Simulation summary

With r2SCAN, we obtain for Rb4LiH5 (#166) a unit cell volume (hexagonal axes) of 689.3 Å³ and a number of formula units Z of 3.

Calculations on Cu2NF (#115) with PBE yield a unit cell volume of 48.45 Å³, a number of formula units Z of 1 and a volume per atom of 12.11 Å³.

With HSE06, we obtain for half-Heusler ZrNiGe (#216) a unit cell volume of 199.6 Å³ and a number of atoms in the cell of 12.

Calculations on zinc aluminate spinel with rigid-ion Morse (force field) yield a unit cell volume (Z = 8) of 522.1 Å³.

Calculations on LiYSiO4 (Pnma) with r2SCAN yield a unit cell volume (Z = 4) of 334.9 Å³ and a volume per atom of 11.96 Å³.

Calculations on GeTaCSn (#156) with PBEsol yield a unit cell volume (Z = 1) of 72.04 Å³.

With PBEsol, we obtain for In2Sb3O10 (#113) a unit cell volume (30 atoms) of 377.1 Å³.

Calculations on NiPd3Te2 (#72) with r2SCAN yield a unit cell volume of 433.2 Å³ and a number of atoms in the cell of 24.

With PBEsol, we obtain for Na2Ga2OSe3 (#5) a unit cell volume (Z = 2) of 353.2 Å³.

With PBE, we obtain for In2PAs (#115) a unit cell volume of 112.0 Å³, a number of formula units Z of 1 and a volume per atom of 28.01 Å³.

With MACE-MPA-0 (machine-learned potential), we obtain for NbZr2CN2 (#107) a unit cell volume of 144.9 Å³ and a number of formula units Z of 2.

With optB86b-vdW, we obtain for AuGa2Te4 (#166) a unit cell volume (hexagonal axes, 21 atoms) of 604.4 Å³.